When KLi2P [R-3m] is calculated with r2SCAN, the unit-cell volume (hexagonal axes) is 264.7 Å³ and the number of atoms in the cell is 12.